Calculated properties

With r2SCAN, we obtain for LaAu4ZnAl2 (R-3m) a nearest neighbours (Au–Al) of 2.65 Å, a nearest neighbours (Au–Zn) of 2.70 Å and a nearest neighbours (La–Au) of 3.16 Å.
With r2SCAN, we obtain for Ba₂Pd₇In₁₂ (P-6) a states at the Fermi level of 0.37 per eV per atom.
With HSE06, we obtain for a Sr₈PtSi₂O₁₄(20-1) slab (C2) (O-terminated, with SiO beneath, from the bulk band edges) a surface electron affinity of 1.82 eV.
Calculations on a tellurium monovacancy in ordered CdTe₀.₅Se₀.₂₅S₀.₂₅ (I-42m) with DD-RSH-CAM (remark: further charges may be stable) yield a transition level above valence band (+2/0) of 1.12 eV and a transition level below conduction band (+2/0) of 0.65 eV.
With r2SCAN, we obtain for Fe₂PdPt (Cmmm) a volume of 13.8 Å³/atom.
Calculations on SrAu2GeS2Se2 (P21212) (P21212 order with 46% unlike pairs) with HSE12s (remark: doubtful: it includes the strain energy of another functional's geometry) yield an energy relative to the C2 order of -21.42 meV/atom.
With PET-OMat-S (machine-learned potential), we obtain for EuAuZn₂Ge (I4mm) a shear modulus (Hill average) of 25.58 GPa, a Young's modulus (Hill average) of 67.90 GPa, an elastic constant C11 of 96.40 GPa, an elastic constant C12 of 33.18 GPa, an elastic constant C13 of 59.99 GPa and an elastic constant C33 of 103.1 GPa.
Calculations on C₄H₆O₄Zn (P2₁/c) with r2SCAN+rVV10 yield a bulk modulus of 11 GPa.
Calculations on BaTeBr₆ (C2/m) with r2SCAN yield a theoretical band gap of 1.54 eV.
With HSE06, we obtain for NiMn₂N₂ (C2/m) a theoretical band gap of 0.00 eV.
With rVV10, we obtain for CrAlS3 (Cmc21) a shear modulus (Hill average) of 23.77 GPa, a Young's modulus (Hill average) of 61.02 GPa, a largest spin moment on one atom of 2.797 μB and a Poisson's ratio (Hill average) of 0.283.
Calculations on gold substituting for silicon in Ba₃SiO₅ (I4/mcm) (1 out of 4) with HSE06 yield a substitution energy of 12.14 eV.